When ferrous sulfide (I-4m2) is calculated with r2SCAN (remark: doubtful: it relaxed to a cell whose proportions differ from the given one's by over 8%), the unit cell volume (Z = 2) is 75.79 Å³.

We ran PBEsol on Ir2CaBaO8 (C2) and found that its volume of the conventional unit cell is 367.0 Å³ and its number of atoms in the cell is 24.

We ran HSE06 on calcium silicofluoride (R-3) (remark: doubtful: it relaxed to a cell whose proportions differ from the given one's by over 8%) and found that its unit cell volume (hexagonal axes) is 358.6 Å³ and its number of formula units Z is 3.

When AlB2P3 (P3m1) is calculated with rMS-RPBEl, the conventional cell volume is 87.63 Å³ and the number of atoms in the cell is 6.